Computed values

* Mg2Ru2P (magnesium ruthenium phosphide) [#127]: PBEsol elastic tensor component C33 189.3 GPa, elastic tensor component C44 46.03 GPa, Poisson's ratio (Voigt–Reuss–Hill average) 0.309, vL (polycrystal) 6.137 km s⁻¹, shear sound speed (polycrystalline) 3.227 km s⁻¹, Debye temperature ΘD from the average sound velocity 430.7 K
* AgGaP2Se6 [#163], Sb_Se: r2SCAN+rVV10 with HSE06 band edges no-phonon line energy for hole trapping by the defect in charge state -1 1.06 eV, relaxation energy for hole capture in charge state -1 0.48 eV, mean phonon energy ħω for hole capture at q = -1 11 meV, lower bound on the Huang–Rhys factor S for hole capture in charge state -1 43.8, classical hole capture barrier (q = -1) 0.18 eV, Eem (radiative h⁺ capture, initial charge -1) 0.58 eV
* BaIrCl6 (barium iridium chloride) [#15]: r2SCAN+rVV10 shifted to the HSE06 gap theoretical optical absorption onset relative to Eg 0.00 eV, photon energy hν at the 10 per micron onset of direct absorption 1.27 eV, limiting efficiency of a 0.5-micrometre-thick solar cell based on the direct absorption spectrum 30.4 %
* perovskite LiNiH3: PET-OMat-S (machine-learned potential) shear modulus (VRH average) 63.87 GPa, aggregate Young's modulus Y (VRH) 156.5 GPa, elastic tensor component C11 213.6 GPa, elastic tensor component C12 35.32 GPa, elastic tensor component C44 50.97 GPa, Poisson's ratio (Voigt–Reuss–Hill average) 0.225